With r2SCAN meta-GGA, we obtain for intermetallic CaIn2Ga in I4/mmm a reflectivity for light of wavelength 450 nm of 75 %, a reflectivity for light of wavelength 550 nm of 74 %, a reflectivity for light of wavelength 633 nm of 78 % and a reflectivity for light of wavelength 650 nm of 78 %.
Calculations on intermetallic Mg6Pd5Sn in Immm with r2SCAN meta-GGA yield a reflectivity for light of wavelength 450 nm of 59 %, a reflectivity for light of wavelength 550 nm of 67 %, a reflectivity for light of wavelength 633 nm of 71 % and a reflectivity for light of wavelength 650 nm of 71 %.
With r2SCAN meta-GGA, we obtain for dicopper tin trisulfide (Cu2SnS3) in Cmc21 a reflectivity for light of wavelength 450 nm of 25 %, a reflectivity for light of wavelength 550 nm of 30 %, a reflectivity for light of wavelength 633 nm of 33 % and a reflectivity for light of wavelength 650 nm of 32 %.
With r2SCAN meta-GGA, we obtain for Fe4CoB2P in I4/mcm a reflectivity for light of wavelength 450 nm of 48 %, a reflectivity for light of wavelength 550 nm of 52 %, a reflectivity for light of wavelength 633 nm of 51 % and a reflectivity for light of wavelength 650 nm of 51 %.
With r2SCAN meta-GGA, we obtain for NbCo in Cmcm a reflectivity for light of wavelength 450 nm of 58 %, a reflectivity for light of wavelength 550 nm of 58 %, a reflectivity for light of wavelength 633 nm of 57 % and a reflectivity for light of wavelength 650 nm of 56 %.
With r2SCAN meta-GGA, we obtain for intermetallic Pt9AgZn2 in P4/mmm a reflectivity for light of wavelength 450 nm of 63 %, a reflectivity for light of wavelength 550 nm of 68 %, a reflectivity for light of wavelength 633 nm of 72 % and a reflectivity for light of wavelength 650 nm of 72 %.
Calculations on intermetallic AgZn5Al2 in Pbam with r2SCAN meta-GGA yield a reflectivity for light of wavelength 450 nm of 73 %, a reflectivity for light of wavelength 550 nm of 83 %, a reflectivity for light of wavelength 633 nm of 91 % and a reflectivity for light of wavelength 650 nm of 91 %.
Calculations on intermetallic CrPd5Au2 in I4/mmm with r2SCAN meta-GGA yield a reflectivity for light of wavelength 450 nm of 53 %, a reflectivity for light of wavelength 550 nm of 58 %, a reflectivity for light of wavelength 633 nm of 64 % and a reflectivity for light of wavelength 650 nm of 65 %.
Calculations on intermetallic Sc2AuZn in Fm-3m with r2SCAN meta-GGA yield a reflectivity for light of wavelength 450 nm of 40 %, a reflectivity for light of wavelength 550 nm of 36 %, a reflectivity for light of wavelength 633 nm of 39 % and a reflectivity for light of wavelength 650 nm of 40 %.
Calculations on lanthanum platinum zinc germanide (LaPtZn2Ge) in Imm2 with r2SCAN meta-GGA yield a reflectivity for light of wavelength 450 nm of 45 %, a reflectivity for light of wavelength 550 nm of 47 %, a reflectivity for light of wavelength 633 nm of 52 % and a reflectivity for light of wavelength 650 nm of 54 %.
With r2SCAN meta-GGA, we obtain for intermetallic HfTiW14 in Cmmm a reflectivity for light of wavelength 450 nm of 53 %, a reflectivity for light of wavelength 550 nm of 55 %, a reflectivity for light of wavelength 633 nm of 59 % and a reflectivity for light of wavelength 650 nm of 59 %.
With r2SCAN meta-GGA, we obtain for manganese (Mn) in I-43m a reflectivity for light of wavelength 450 nm of 46 %, a reflectivity for light of wavelength 550 nm of 49 %, a reflectivity for light of wavelength 633 nm of 53 % and a reflectivity for light of wavelength 650 nm of 53 %.
Calculations on radium silver fluoride (RaAgF6) in R-3m with r2SCAN meta-GGA yield a reflectivity for light of wavelength 450 nm of 19 %, a reflectivity for light of wavelength 550 nm of 16 %, a reflectivity for light of wavelength 633 nm of 13 % and a reflectivity for light of wavelength 650 nm of 12 %.
With r2SCAN meta-GGA, we obtain for intermetallic NbNi4Rh in F-43m a reflectivity for light of wavelength 450 nm of 63 %, a reflectivity for light of wavelength 550 nm of 64 %, a reflectivity for light of wavelength 633 nm of 65 % and a reflectivity for light of wavelength 650 nm of 66 %.
With r2SCAN meta-GGA, we obtain for intermetallic La5Cu4GaAl15 in I4mm a reflectivity for light of wavelength 450 nm of 57 %, a reflectivity for light of wavelength 550 nm of 58 %, a reflectivity for light of wavelength 633 nm of 60 % and a reflectivity for light of wavelength 650 nm of 60 %.
Calculations on lanthanum aluminum selenide (La5AlSe4) in I4/m with r2SCAN+rVV10 yield a reflectivity for light of wavelength 450 nm of 25 %, a reflectivity for light of wavelength 550 nm of 33 %, a reflectivity for light of wavelength 633 nm of 36 % and a reflectivity for light of wavelength 650 nm of 37 %.